Computed values

At the r²SCAN + spin-orbit coupling level, K2RbOF (P21/m, No. 11) shows a VB spin splitting of 0.00 meV, a k-linear spin-splitting coefficient of the valence band of 0.00 eV Å, a SOC-induced conduction-band spin splitting of 0.00 meV and a k-linear conduction-band spin-splitting coefficient of 0.00 eV Å.

At the r²SCAN + spin-orbit coupling level, C6H5N5 (Cc, No. 9) shows a VB spin splitting of 0.00 meV and a SOC-induced conduction-band spin splitting of 0.00 meV.

According to r²SCAN + spin-orbit coupling, Mg4Ca3SrSi8O24 (P2, No. 3) has a VB spin splitting of 0.00 meV and a SOC-induced conduction-band spin splitting of 0.00 meV.

According to r²SCAN + spin-orbit coupling, C14H14N4S2 (P21/c, No. 14) has a VB spin splitting of 0.00 meV, a k-linear spin-splitting coefficient of the valence band of 0.00 eV Å, a SOC-induced conduction-band spin splitting of 0.00 meV and a k-linear conduction-band spin-splitting coefficient of 0.00 eV Å.